r2SCAN meta-GGA run on Ce3Al [Pm-3m, cubic] finished: unit cell volume (4 atoms) = 106.6 Å³, volume per atom = 26.66 Å³